Simulation summary

* Br4 Cs1 Re1 [C2/c, monoclinic]: r2SCAN+rVV10 computed E_gap 1.7 eV
* B1 K1 Na2 P2 [C2/m, monoclinic]: r2SCANh computed E_gap 2.6 eV
* ordered Cs0.6Na0.2Li0.2F [Cm, monoclinic]: r2SCAN0 computed E_gap 8.9 eV
* B2 Be1 Se4 [I-4, tetragonal], start: r²SCAN: GW (G₀W₀@r2SCAN) computed E_gap 3.3 eV
* LiPbF3 [P63mc]: HSE06 hybrid DFT computed E_gap 6.3 eV
* Li4BaAl [P-3m1]: r2SCAN meta-GGA computed E_gap 0.0 eV
* Na4SnO3 [Cc], -2.4% biaxial strain in the (100) plane, other dimensions held: PBE0@PBE computed E_gap 3.4 eV
* Ca1 Ge1 Li2 O4 [I-42m, tetragonal]: r2SCAN+rVV10 computed E_gap 5.1 eV